Computed values

Cu3SiTe4 (I-42m); r2SCAN; r2SCAN-calculated adhesion work of the interface with (0001) sapphire 0.55 J m-2; r2SCAN ratio of work of adhesion on sapphire(0001) to work of cohesion 0.57